BaCu6Al12 (R-3m) by r²SCAN → volume of the unit cell (hexagonal axes) 980.4 Å³, number of atoms in the cell 57
titanium digermanide (P6222) by vdW-DF3-opt1 → unit cell volume 140.6 Å³, number of atoms in the cell 9
Zn2TeS (Cm) by HSEsol → unit cell volume 372.8 Å³, number of formula units Z 4, volume per atom 23.30 Å³
Ti4NiZn (P4/mmm) by r²SCAN → volume of the conventional unit cell (6 atoms) 91.56 Å³, volume per atom 15.26 Å³
Ti5MoCo4 (P4/mmm) by r2SCAN+rVV10 → unit cell volume 133.3 Å³, number of atoms in the cell 10
HfWSe5 (I4mm) by PET-MAD-S 1.6 (machine-learned potential) → unit cell volume 553.9 Å³, number of atoms in the cell 14
Pb4Lu2O7 (P21) by r²SCAN → volume of the conventional unit cell 486.5 Å³, number of formula units Z 2, volume per atom 18.71 Å³
Ti25N26 (R-3m) by r²SCAN → unit cell volume (hexagonal axes) 1450 Å³, number of formula units Z 3
TaVC2 (P-3m1) by r²SCAN → conventional cell volume 42.30 Å³, number of atoms in the cell 4, volume per atom 10.57 Å³
HfGa5 (Cmmm) by PBEsol → unit cell volume (Z = 2) 202.7 Å³
NaGd4FeO8 (Cmmm) by PBE+U → unit-cell volume (Z = 2) 370.2 Å³
strontium gallium tantalate (R-3) by HSE06 → cell volume (hexagonal axes) 367.2 Å³, number of atoms in the cell 30
Fe2Ni5 (R-3m) by r²SCAN → unit cell volume (hexagonal axes, 21 atoms) 228.6 Å³
Sn2O (P-3m1) by PBEsol → cell volume 56.46 Å³, number of formula units Z 1, volume per atom 18.82 Å³
Pt5Cd (P4/mmm) by HSE06 → unit cell volume 94.33 Å³, number of formula units Z 1
Gd3In4Si (I4/mcm) by PBE+U → unit cell volume (32 atoms) 819.5 Å³
PtSi2 (Fm-3m) by PBEsol → volume of the conventional unit cell (Z = 4) 191.0 Å³
ZrAuCu (I4mm) by r²SCAN → volume of the unit cell (Z = 2) 102.5 Å³
LaPdGeN (P4/nmm) by r²SCAN → unit cell volume (Z = 2) 140.5 Å³, volume per atom 17.56 Å³
TaRuCo2 (P4/mmm) by BEEF-vdW → volume of the conventional unit cell (4 atoms) 52.36 Å³, volume per atom 13.09 Å³
Cs2PdPt2S4 (Fmmm) by r²SCAN → unit cell volume 982.1 Å³, number of atoms in the cell 36
Hf3ZrC2 (R-3m) by r²SCAN → unit-cell volume (hexagonal axes, 36 atoms) 600.8 Å³, volume per atom 16.69 Å³
Pd3AuS4 (Pmmm) by r²SCAN → cell volume 156.7 Å³, number of atoms in the cell 8
GdBi3O6 (P2/c) by r2SCAN+rVV10 → volume of the unit cell (Z = 2) 344.0 Å³, volume per atom 17.20 Å³